Within PET-OMAD-S (machine-learned potential), CdHg7Zn2Te10 in P1, No. 1 is found to have a cell volume V (20 atoms) of 662.9 Å³. RbKSrCl4 in I4mm, No. 107 was studied in r2SCAN+rVV10, where its cell volume V equals 500.9 Å³, its number of formula units Z equals 2 and its volume per atom equals 35.78 Å³. Zr4TiSn3O16 in Pmm2, No. 25 was studied in HSE06, where its cell volume V (24 atoms) equals 292.7 Å³. Within SCAN+rVV10, ScTiCo4 in F-43m, No. 216 is found to have a cell volume V of 293.7 Å³, a number of atoms in the cell of 24 and a volume per atom of 12.24 Å³. In2AlAs2Bi in Imm2 was studied in PET-OMat-S (machine-learned potential), where its cell volume V equals 369.0 Å³ and its number of atoms in the cell equals 12. Within r2SCAN, Al4HfGeSi2O14 in Cm is found to have a cell volume V of 474.2 Å³ and a number of atoms in the cell of 44. In2Ga5Sb7 in R3m was studied in r2SCAN0+SOC, where its cell volume V (hexagonal axes) equals 1258 Å³ and its number of atoms in the cell equals 42. Within r2SCAN, TiRuAl2 in F-43m is found to have a cell volume V of 228.9 Å³ and a number of formula units Z of 4. Sn2Zn3SeTe4 in R-3m, No. 166 was studied in rVV10, where its cell volume V (hexagonal axes) equals 813.2 Å³ and its number of atoms in the cell equals 30. Within r2SCAN, KTlLa4O4Te3 in Cmmm, No. 65 is found to have a cell volume V (Z = 4) of 1312 Å³. Ti4CrMoNi2 in P4/mmm, No. 123 was studied in r2SCAN+rVV10, where its cell volume V (Z = 1) equals 111.5 Å³. Within r2SCAN, In6IrO12 in R-3 is found to have a cell volume V (hexagonal axes, Z = 3) of 698.2 Å³. Ta2CrTiMn2 in C2/m, No. 12 was studied in r2SCAN (remark: doubtful), where its cell volume V (Z = 2) equals 176.2 Å³. PbC3O8 in Cmmm, No. 65 was studied in PBE, where its cell volume V (Z = 2) equals 249.1 Å³. Mg5Rh6As in Immm, No. 71 was studied in r2SCAN, where its cell volume V equals 346.8 Å³, its number of atoms in the cell equals 24 and its volume per atom equals 14.45 Å³. TiTaRu3Al3 in Pmm2, No. 25 was studied in OFR2, where its cell volume V (8 atoms) equals 117.1 Å³ and its volume per atom equals 14.64 Å³.